Simulation summary

CoSb<sub>2</sub>W (P6<sub>3</sub>/mmc, No. 194) was studied in DFT (r2SCAN), where its volume of the unit cell equals 146.6 Å³, its number of atoms in the cell equals 8 and its volume per atom equals 18.32 Å³.

Within r²SCAN+U, BaCoLaO<sub>6</sub>Pt (R-3, No. 148) is found to have a volume of the unit cell (hexagonal axes, 60 atoms) of 792.6 Å³.

Within DFT (r2SCAN), CErFe (P4<sub>2</sub>/mmc, No. 131) is found to have a volume of the unit cell of 92.40 Å³ and a number of formula units Z of 2.

As<sub>4</sub>B<sub>2</sub>In<sub>3</sub>P (Imm2, No. 44) was studied in MACE-MPA-0 (machine-learned potential), where its volume of the unit cell (20 atoms) equals 441.0 Å³.